formula, symmetry, functional, result
KGa3Cl8, "C2/m, No. 12", r2SCAN+rVV10, DOS-weighted average of E − E_VBM over occupied Cl 3p states -1.92 eV
AgAlSeS, "I2_12_12_1, No. 24", DFT-r2SCAN, DOS-weighted average of E − E_VBM over occupied S 3p states -3.14 eV
Sr3GaSb3, "Cmce, No. 64", r2SCAN+rVV10, DOS-weighted average of E − E_VBM over occupied Sb 5p states -1.66 eV
UI2Cl, "Cmcm, No. 63", r2SCAN+rVV10, DOS-weighted average of E − E_VBM over occupied Cl 3p states -4.86 eV